DFT results

Mn(CO3)2 in R-3; r2SCAN+U+rVV10; C–O nearest-neighbor distance 1.28 Å; Mn–O nearest-neighbor distance 1.90 Å
monoclinic MgGa6Sn2 in C2/m; r2SCAN meta-GGA; shortest Ga–Ga distance 2.65 Å; Ga–Sn nearest-neighbor distance 2.87 Å; Mg–Ga nearest-neighbor distance 2.88 Å
monoclinic Mn2Pd8Bi in C2/m; r2SCAN meta-GGA; Mn–Pd nearest-neighbor distance 2.66 Å; Pd–Bi nearest-neighbor distance 2.77 Å
orthorhombic RbPbIn2Br5 in Cmc2_1; r2SCAN+rVV10; Pb–Br nearest-neighbor distance 2.98 Å; In–Br nearest-neighbor distance 3.12 Å; Rb–Br nearest-neighbor distance 3.29 Å
Gd4Sb3 in I-43d; r2SCAN+rVV10; Gd–Sb nearest-neighbor distance 3.11 Å
C12H32Br2NiO4S6 in P-1; r2SCAN+rVV10; H–O nearest-neighbor distance 0.97 Å; H–C nearest-neighbor distance 1.09 Å; C–S nearest-neighbor distance 1.81 Å; H–Br nearest-neighbor distance 2.30 Å; Ni–S nearest-neighbor distance 2.36 Å
BaBi2CuS4 in Cmcm; r2SCAN+rVV10; Cu–S nearest-neighbor distance 2.37 Å; Bi–S nearest-neighbor distance 2.73 Å; Ba–S nearest-neighbor distance 3.21 Å
trigonal V2MoTe2Se4 in P3m1; r2SCAN+rVV10; V–Se nearest-neighbor distance 2.51 Å; Mo–Te nearest-neighbor distance 2.70 Å
rhombohedral CaY in R-3m; r2SCAN meta-GGA; shortest Y–Y distance 3.55 Å; shortest Ca–Ca distance 3.74 Å
tetragonal SrAu5Zn in I-4m2; r2SCAN meta-GGA; Au–Zn nearest-neighbor distance 2.66 Å; shortest Au–Au distance 2.81 Å; Sr–Au nearest-neighbor distance 3.10 Å
cubic Ti6Be23 in Fm-3m; r2SCAN meta-GGA; shortest Be–Be distance 2.13 Å; Ti–Be nearest-neighbor distance 2.59 Å
rhombohedral Ta2Ru3Si2 in R3m; r2SCAN meta-GGA; Ta–Ru nearest-neighbor distance 2.52 Å; Ru–Si nearest-neighbor distance 2.53 Å
hexagonal Ca3PtAl3Si2 in P-62m; r2SCAN meta-GGA; Al–Si nearest-neighbor distance 2.71 Å; Pt–Al nearest-neighbor distance 2.71 Å; Ca–Pt nearest-neighbor distance 2.94 Å
Ac2MgHfS6 in P21/c; r2SCAN meta-GGA; Hf–S nearest-neighbor distance 2.52 Å; Mg–S nearest-neighbor distance 2.53 Å; Ac–S nearest-neighbor distance 2.98 Å
trigonal MgPaSbO6 in P-31c; r2SCAN meta-GGA; Sb–O nearest-neighbor distance 1.98 Å; Mg–O nearest-neighbor distance 2.08 Å; Pa–O nearest-neighbor distance 2.20 Å
cubic K4(O2)6Br in Im-3; r2SCAN meta-GGA; shortest O–O distance 1.26 Å; K–O nearest-neighbor distance 2.78 Å; K–Br nearest-neighbor distance 3.64 Å